When HfZrSeS$_5$ (Pm) (temperature: 300, mass of: Zr, mass: 178.5) is calculated with Boltzmann equation in r2SCAN+D4, with Zr's mass set to 178.5, the share of the lattice thermal conductivity that is tunnelling between modes at 300 K by the Boltzmann equation in r2SCAN, with one element's mass changed is 1.03 %, the share of the heat-carrying phonons' scattering that is by four-phonon collisions at 300 K by the Boltzmann equation in r2SCAN, with one element's mass changed is 7.0 %, the free path beyond which half of the heat is carried at 300 K by the Boltzmann equation in r2SCAN, with one element's mass changed is 79.4 nm, the lattice thermal conductivity along a at 300 K by the Boltzmann equation in r2SCAN, with one element's mass changed is 8.69 W/(m K), the lattice thermal conductivity along b at 300 K by the Boltzmann equation in r2SCAN, with one element's mass changed is 18.37 W/(m K) and the lattice thermal conductivity along c at 300 K by the Boltzmann equation in r2SCAN, with one element's mass changed is 1.27 W/(m K).

When LiNbO3-type ZnTiO$_3$ (R3c) (temperature: 300, mass of: Ti, mass: 118.7) is calculated with Boltzmann equation in r2SCAN, with Ti's mass set to 118.7, the share of the lattice thermal conductivity that is tunnelling between modes at 300 K by the Boltzmann equation in r2SCAN, with one element's mass changed is 8.82 %, the share of the heat-carrying phonons' scattering that is by four-phonon collisions at 300 K by the Boltzmann equation in r2SCAN, with one element's mass changed is 11.2 %, the free path beyond which half of the heat is carried at 300 K by the Boltzmann equation in r2SCAN, with one element's mass changed is 35.6 nm, the lattice thermal conductivity along a at 300 K by the Boltzmann equation in r2SCAN, with one element's mass changed is 5.27 W/(m K), the lattice thermal conductivity along b at 300 K by the Boltzmann equation in r2SCAN, with one element's mass changed is 5.27 W/(m K) and the lattice thermal conductivity along c at 300 K by the Boltzmann equation in r2SCAN, with one element's mass changed is 5.99 W/(m K).